Computed values

Calculations on Magnéli phase V5O9 (space group P-1, No. 2) with DFT (PBEsol) yield an E_f of -2.43 eV/atom. Experiment gives it a formation enthalpy of -3380.4 kJ/mol (298 K).
Calculations on Rb4Ca3Cl10 (space group I4/mmm, No. 139) with r2SCAN+rVV10 (remark: has imaginary modes) yield a maximum imaginary frequency in the phonon spectrum (given as negative) of -54 cm^-1, a high-frequency edge of the phonon DOS of 344 cm^-1 and a highest Γ-point LO phonon wavenumber of 344 cm^-1.
Calculations on La2Ir3Pd2B4 (space group Fmmm, No. 69) with DFT (r2SCAN) yield an electric field gradient Vzz at La of 20.6 ×10²¹ V/m², a (Vxx − Vyy)/Vzz at the La site of 0.65, a magnitude of the La quadrupole coupling constant of 102 MHz, a max. NQR freq. (La) of 21.0 MHz, an electric field gradient Vzz at Pd of -5.26 ×10²¹ V/m² and a (Vxx − Vyy)/Vzz at the Pd site of 0.92.
With G₀W₀@r2SCAN, we obtain for Zn2AsSe (space group P-4m2, No. 115) an inelastic mean free path (IMFP) of 5 eV electrons from G₀W₀ of 2.6 nm, a hot-hole lifetime at 2 eV (G0W0) of 2.5 fs and a G0W0 hole inelastic mean free path at 2 eV of 1.3 nm.
Calculations on Mo5Mn3 (space group P4/mmm, No. 123) with PET-OMat-S (machine-learned potential) yield a c44 of 50.49 GPa, a polycrystalline Poisson's ratio ν (Hill average) of 0.346, a longitudinal sound velocity vl (polycrystalline) of 5.002 km s⁻¹, an isotropic aggregate VS of 2.425 km s⁻¹ and an elastic-constant Debye temperature TD of 335.7 K.
With HSE06 with spin–orbit coupling, we obtain for conduction-band electrons in RbCa2Ta3O10 (space group P4/mmm, No. 123) a maximum S²σ/τ at 600 K for abs(S) ≥ 100 μV/K of 7.8 ×10¹⁰ W/(m K² s) and a maximum S²σ/τ at 900 K for abs(S) ≥ 100 μV/K of 13 ×10¹⁰ W/(m K² s).
Calculations on Zr2ON2 (space group I4/mmm) with r2SCAN shifted to the HSE06 gap yield a n∞ of 2.24, an ε_inf of 5.02, a 589 nm refractive index of 2.36, a zero-frequency electronic birefringence Δn(0) of 0.253, a birefringence Δn at 589 nm of 0.346 and an Abbe no. of 13.
With r2SCAN+U, we obtain for K4PaU3O12 (space group Im-3m, No. 229) a first-neighbor distance r(U–O) of 2.15 angstrom, a first-neighbor distance r(Pa–O) of 2.17 angstrom and a first-neighbor distance r(K–O) of 3.05 angstrom.
With DFT (r2SCAN), we obtain for LaCuSi (space group P-6m2, No. 187) an imaginary part of the dielectric constant due to interband transitions at 3 eV of 10 and an imaginary part of the dielectric constant due to interband transitions at 5 eV of 9.1.
Calculations on CrRu2MgZn (space group Pmmn, No. 59) with BEEF-vdW (remark: doubtful: it includes the strain energy of another functional's geometry) yield an E_f of 0.02 eV/atom.
With DFT (r2SCAN), we obtain for PtAsSe (space group P213, No. 198) a 5d-projected electron count per Pt site in the occupied bands of 8.7, a Pt 5d-band center vs. EF (occupied states) of -4.30 eV, a 4s-projected electron count per As site in the occupied bands of 1.8, an As 4s-band center vs. EF (occupied states) of -11.67 eV, a 4p-projected electron count per As site in the occupied bands of 3.2 and an As 4p-band center vs. EF (occupied states) of -4.78 eV.
With DFT (r2SCAN), we obtain for Ni4IrPt4 (space group I4/mmm, No. 139) a logarithmic derivative of the magnetic moment with respect to volume of 0.98 and a bulk modulus of 243 GPa.
With DFT (r2SCAN), we obtain for Ba3Ag9Zn2 (space group Immm) an imaginary part of the dielectric constant due to interband transitions at 3 eV of 4.9 and an imaginary part of the dielectric constant due to interband transitions at 5 eV of 4.0.
With hybrid DFT (HSE06), we obtain for GaSe2 (space group P-1, No. 2) a computed minimum direct band gap of 1.36 eV.
Calculations on Hf2VCN2 (space group Cm) (on the lattice of Nb2VCN2) with DFT-LDA yield an electronic DOS in a window of about ±0.2 eV centered on the Fermi energy of 0.667 states/eV per atom.
With r2SCAN+rVV10, we obtain for BaSrTe2 (space group P4/mmm, No. 123) an effective mass of electrons of 0.37 m_0.